With r²SCAN+rVV10, we obtain for Ta3MoSeS7 (R3m) a Ta 5d projected DOS at the Fermi level (states/eV per Ta atom) of 1.29, a Mo 4d projected DOS at the Fermi level (states/eV per Mo atom) of 0.17, a Se 4p projected DOS at the Fermi level (states/eV per Se atom) of 0.015 and a S 3p projected DOS at the Fermi level (states/eV per S atom) of 0.17.

With r²SCAN, we obtain for Zr2InN (R-3m) a TCR at room temperature of 0.40 % per K, a resistivity ρ at T = 77 K of 3.8 μΩ cm, a 8 nm wire resistivity at room temperature along the best of three axes of 50 μΩ cm, a 300 K current-weighted mean free path of conduction electrons of 6.5 nm, a Drude relaxation time at room temperature of 10 fs and an electronic part of the thermal conductivity at room temperature derived from the electrical resistivity via the W–F law of 24 W/(m K).

With r²SCAN, we obtain for SrHfS3 (R3c) an electron density-of-states effective mass of 2.3 m0, a Nc at room temperature of 8.6e+19 cm⁻³, an energy separation between the two lowest conduction bands of 0.00 eV, a hole effective mass of 0.52 m0, a m*_DOS,h of 0.54 m0 and a hole effective density of states (Nv) at room temperature of 1e+19 cm⁻³.

With r²SCAN, we obtain for Y2IrAl3 (P63/mmc) a μ_0M_s of 0.041 T and a spin polarization ratio at the Fermi level of 6 %.